First-principles data

## Bi2ClF5 [Cm, #8]
optB86b-vdW results
volume of the conventional unit cell (Z = 2): 264.0 Å³

## palladium copper telluride (Pd6CuTe) [C2/m, #12]
r²SCAN results
volume of the conventional unit cell: 246.1 Å³
number of atoms in the cell: 16
volume per atom: 15.38 Å³

## tantalum niobium phosphide (Ta2NbP3) [R32, #155]
r²SCAN results
volume of the conventional unit cell (hexagonal axes, 18 atoms): 285.4 Å³

## SnCd3Se3Te [P4mm]
rev-vdW-DF2 results
volume of the conventional unit cell: 203.7 Å³
number of atoms in the cell: 8

## ZrNbCGe [P-3m1, #164]
r²SCAN+D3(BJ)-ATM results
volume of the conventional unit cell (8 atoms): 122.4 Å³

## intermetallic TaAu5 [P4/mmm, #123]
rMS-RPBEl results
volume of the conventional unit cell: 102.8 Å³
number of atoms in the cell: 6
volume per atom: 17.13 Å³

## RbCoF4 [Cmcm]
r²SCAN+U results
volume of the conventional unit cell: 434.2 Å³
number of formula units Z: 4

## Cu2In5GaP4S4 [I-42m]
SOGGA11 results
volume of the conventional unit cell: 738.2 Å³
number of formula units Z: 2

## ordered CdS0.25Se0.75 [Pm, #6]
HSE results
volume of the conventional unit cell: 225.1 Å³
number of atoms in the cell: 8
volume per atom: 28.13 Å³

## SrAuZn [Pnma]
r²SCAN+rVV10 results
volume of the conventional unit cell (12 atoms): 277.2 Å³

## diantimony tetroxide (SbO2) [C2/m, #12]
rVV10 results
volume of the conventional unit cell: 356.4 Å³
number of atoms in the cell: 24
volume per atom: 14.85 Å³

## wurtzite cadmium oxide
LDA results
volume of the conventional unit cell: 62.77 Å³
number of formula units Z: 2

## Ga2B2P3Sb [R3m, #160]
LDA results
volume of the conventional unit cell (hexagonal axes): 408.5 Å³
number of atoms in the cell: 24

## KGdGeS4 [P2_1, #4]
PBE+U results
volume of the conventional unit cell (14 atoms): 374.1 Å³

## barium yttrium copper fluoride (Ba2YCu2F11) [P3_2, #145]
r²SCAN+U results
volume of the conventional unit cell (Z = 3): 684.0 Å³
volume per atom: 14.25 Å³

## KRhBeH6 [P312]
r²SCAN results
volume of the conventional unit cell (9 atoms): 93.87 Å³
volume per atom: 10.43 Å³